First-principles data

At the HISS level, Ag4GeS4Se2Si [Cm] shows a volume per atom of 23.0 Å³ per atom.

At the r2SCAN+rVV10 level, RaLa2MnS5 [I4/mcm] shows a volume per atom of 24.8 Å³ per atom.

At the vdW-DF-cx level, Ta2Nb3C2N3 [P-6m2] shows a volume per atom of 11.0 Å³ per atom.

According to r2SCAN0, InScSe3Zn [Cmcm] has a volume per atom of 25.0 Å³ per atom.